DFT results

When Hf₆CuTe₂ in No. 189 is calculated with GGA-PBEsol, the volume of the conventional unit cell is 181.3 Å³ and the number of formula units Z is 1.
When LaCr₄Se₈ in No. 166 is calculated with r²SCAN, the conventional cell volume (hexagonal axes) is 956.7 Å³, the number of formula units Z is 3 and the volume per atom is 24.53 Å³.
When Sr₂Br₃ in No. 186 is calculated with r²SCAN, the unit cell volume (Z = 4) is 668.0 Å³.
When SrAuInGa₂ in No. 44 is calculated with r²SCAN, the volume of the conventional unit cell is 227.8 Å³ and the number of atoms in the cell is 10.
When ordered Sc₀.₄Ga₀.₂Al₀.₄N in No. 22 is calculated with r²SCAN, the volume of the conventional unit cell (40 atoms) is 486.8 Å³ and the volume per atom is 12.17 Å³.
We ran DFT-LDA on CdGeN₂ (cadmium germanium nitride) in No. 119 and found that its volume of the conventional unit cell is 153.6 Å³ and its number of formula units Z is 2.
We ran rVV10 on Si (silicon) and found that its cell volume V (8 atoms) is 166.1 Å³.
When Ca₄AuSb₃ in No. 15 is calculated with r²SCAN, the cell volume V (32 atoms) is 1037 Å³.
We ran r²SCAN on ordered Cd₀.₅Zn₀.₅Se in No. 160 and found that its cell volume (hexagonal axes, 12 atoms) is 306.9 Å³.
We ran HSE on B₅P₃Sb₂ in No. 160 and found that its volume of the unit cell (hexagonal axes, Z = 3) is 421.0 Å³.
When InCl₃ (indium(III) chloride) in No. 12 is calculated with HSE06+D3, the cell volume V (16 atoms) is 443.0 Å³.
We ran GGA-PBEsol on ScAuO₂ in No. 194 and found that its volume of the unit cell is 108.4 Å³ and its number of formula units Z is 2.
When BaAgSb in No. 109 is calculated with r²SCAN, the volume of the conventional unit cell is 385.5 Å³ and the number of formula units Z is 4.
When Sc₂RuAg₂ in No. 139 is calculated with r²SCAN, the unit cell volume is 177.3 Å³ and the number of formula units Z is 2.
We ran HSE on Mn₂AlZn in No. 123 (remark: doubtful) and found that its cell volume V (4 atoms) is 62.15 Å³.
We ran BLYP on ordered Hf₀.₅Ti₀.₅Ge₀.₅Si₀.₅O₄ in No. 119 and found that its unit cell volume (24 atoms) is 281.9 Å³.